When triclinic PdSi3As2 (No. 1) is calculated with r²SCAN, the E_f is -0.2 eV atom⁻¹.

When tetragonal Y2GaGe2 (No. 127) is calculated with r²SCAN, the E_f is -0.8 eV atom⁻¹.

We ran r²SCAN on monoclinic Ce2PuN2Te2 (No. 12) and found that its E_f is -1.7 eV atom⁻¹.

When monoclinic Gd2Si2O7 (No. 12) is calculated with r²SCAN, the E_f is -3.4 eV atom⁻¹.

When rhombohedral Sr3Lu4O9 (No. 155) is calculated with r²SCAN, the E_f is -3.5 eV atom⁻¹.

When LaAuGa2 (R-3m) is calculated with RPA@r2SCAN, the E_f is -0.6 eV atom⁻¹.

When tetragonal Rb2K2Na4SeS3 (No. 107) is calculated with SevenNet-0 (machine-learned potential), the E_f is -1.1 eV atom⁻¹.

We ran r2SCAN+U on CsIn2MoF8 (P-1) and found that its E_f is -2.7 eV atom⁻¹.

We ran r²SCAN on MnPt12Cu3 (P4/mmm) and found that its E_f is -0.2 eV atom⁻¹.

When rhombohedral MgCd4S3Te2 (No. 160) is calculated with PET-OMat-S (machine-learned potential), the E_f is -0.6 eV atom⁻¹.

We ran r²SCAN on Ca2Mg3Ag2 (C2/m) and found that its E_f is -0.2 eV atom⁻¹.

When tetragonal Ta4Nb4Rh (No. 139) is calculated with r²SCAN, the E_f is -0.2 eV atom⁻¹.

When monoclinic Rb3PuF7 (No. 8) is calculated with r2SCAN+U, the E_f is -3.4 eV atom⁻¹.

When triclinic Li2NpMo2O10 (No. 2) is calculated with r²SCAN, the E_f is -2.4 eV atom⁻¹.

We ran MACE-MPA-0 (machine-learned potential) on hexagonal CoCu3 (No. 187) and found that its E_f is 0.1 eV atom⁻¹.

We ran r²SCAN on orthorhombic SrPdAl3 (No. 63) and found that its E_f is -0.6 eV atom⁻¹.

When orthorhombic GeSb2Te5 (No. 62) is calculated with r2SCAN+rVV10, the E_f is 0.0 eV atom⁻¹.

We ran r2SCAN+rVV10 on monoclinic La6As2P3S (No. 12) and found that its E_f is -2.0 eV atom⁻¹.

We ran SOGGA11 on orthorhombic MoPt2Co (No. 63) (remark: doubtful: it includes the strain energy of another functional's geometry) and found that its E_f is -0.2 eV atom⁻¹.

We ran PBEsol on KBr3 (P-1) and found that its E_f is -1.1 eV atom⁻¹.

When tetragonal Y2Ir3CuGa4 (No. 115) is calculated with r²SCAN, the E_f is -0.7 eV atom⁻¹.

We ran r²SCAN on orthorhombic Ca2SnO4 (No. 70) and found that its E_f is -2.6 eV atom⁻¹.

We ran HSE06 on Mg3La2O6 (R3m) and found that its E_f is -2.8 eV atom⁻¹.

We ran WC on cubic Ca6HfO8 (No. 225) (remark: doubtful: it includes the strain energy of another functional's geometry) and found that its E_f is -3.4 eV atom⁻¹.